Cs3OsN3 in P6_3/m by r2SCAN+rVV10 => magnitude of the N quadrupole coupling constant 4.29 MHz, max. NQR freq. (N) 3.23 MHz
BaSr2Au6 in P6/mmm by r2SCAN meta-GGA => orbital-resolved DOS at EF for Ba 5d (eV⁻¹ per Ba atom) 0.33, orbital-resolved DOS at EF for Sr 4d (eV⁻¹ per Sr atom) 0.31, orbital-resolved DOS at EF for Au 5d (eV⁻¹ per Au atom) 0.043
TiW in Fd-3m, with the lattice vectors of VW by HSE06 hybrid DFT => lowest zone-center optical phonon frequency (negative if imaginary) 175.3 cm^-1
Sr2MgZnN in P4/mmm by DFT (PBEsol) (remark: without LO-TO splitting) => ω_max(Γ) 551 cm^-1
TiVSnS6 in R3, sheet, 1 layer by DFT-LDA (remark: doubtful: it includes the strain energy of another functional's geometry) => enthalpy of formation -0.85 eV per atom
KGdO2 in P63/mmc by r2SCAN meta-GGA => magnetization M 0.00 μ_B/atom
gallium arsenide (GaAs), interstitial Br diffusion, zinc-blende, q = -1 by RPA+ on r2SCAN's orbitals (remark: not checked against measurements) => migration energy barrier for 3D percolation 0.84 eV
wurtzite boron phosphide by r2SCAN meta-GGA => centroid of the B-projected phonon DOS 684 cm^-1, centroid of the P-projected phonon DOS 416 cm^-1
Sr4ZrN4 in P-1 by HSE06 + spin-orbit coupling => Seebeck coefficient along the maximum-conductivity direction at zero doping and T = 900 K -825 uV/K, intrinsic thermopower along the second most conductive direction at 900 K -849 uV/K, thermopower S at 900 K (undoped, direction of third-highest electrical conductivity) -828 uV/K
monoclinic zirconia, C_O–F_O center by r2SCAN meta-GGA => E_bind for C_O (q = -2) + F_O (q = +1) → (C_O–F_O) (q = -1) (> 0 is attractive) 0.62 eV
Mg2NiPd in P4/mmm by r2SCAN meta-GGA => bare Drude plasma energy 6.28 eV, minimum unscreened plasma energy over polarizations 6.23 eV, energy of the lowest plasmon mode 14.29 eV, plasmonic FOM (−Re ε/Im ε) at 633 nm 0.60, solar absorptance αs (opaque) 31 %, visible transmittance T_vis at a film thickness of 10 nm 34 %
Ru3CuGa4 in Pmmm by r2SCAN meta-GGA => mean imaginary part of the interband dielectric function from 800 to 2500 nm 24
spinel zinc thioaluminate, S_Zn defect by HSE06 hybrid DFT => (1+/2+) thermodynamic transition level above the valence band edge 0.60 eV, (1+/2+) thermodynamic transition level below the conduction band edge 2.83 eV, (0/1+) thermodynamic transition level above the valence band edge 0.68 eV, (0/1+) thermodynamic transition level below the conduction band edge 2.75 eV, (1−/0) thermodynamic transition level above the valence band edge 2.09 eV, (1−/0) thermodynamic transition level below the conduction band edge 1.35 eV
CuGaS2(110)/Y2SiO5(20-1) by r2SCAN+rVV10 => interfacial work of separation 0.78 J/m², minimum interfacial distance 1.84 Å, interface dipole potential 1.60 eV
delafossite silver indium oxide in R-3m, -3% (11-20) biaxial strain by HSE06 hybrid DFT => electron effective mass m* 0.36 m_e
CuAl8 in I4/mmm by HSE06 hybrid DFT (remark: without LO-TO splitting) => ω_max(Γ) 315 cm^-1
K2PtI3Br in Amm2 by DFT (PBEsol) (remark: without LO-TO splitting) => ω_max(Γ) 211 cm^-1
Ti4Ge2CO in P-3m1 by r2SCAN meta-GGA => bare Drude plasma energy 3.90 eV, minimum unscreened plasma energy over polarizations 2.84 eV, energy of the lowest plasmon mode 16.65 eV, plasmonic FOM (−Re ε/Im ε) at 633 nm 0.07, solar absorptance αs (opaque) 41 %, visible transmittance T_vis at a film thickness of 10 nm 25 %
Mg2Pt4CuSi3 in P-4m2 by r2SCAN meta-GGA => calculated E_gap 0.00 eV
Mg14CrZn in Amm2 by r2SCAN meta-GGA => magnetization M 0.00 μ_B/atom
KNbTe2 in P-6m2 by HSE06 hybrid DFT => calculated minimum vertical gap between the valence and conduction bands 1.08 eV
RaS2 in C2/c, O_S defect, 1 in every 16 substituted by HSE06 hybrid DFT => calculated largest gap near EF 2.712 eV, calculated energy gap between occupied and unoccupied states 2.712 eV
TlPb2PuCl8 in P2/m by r2SCAN+U => local magnetic moment on Pu 4.72 μB
Gd2HfS5 in Pnma by HSE06 hybrid DFT => calculated minimum vertical gap between the valence and conduction bands 1.96 eV, calculated Eg^SOC 1.94 eV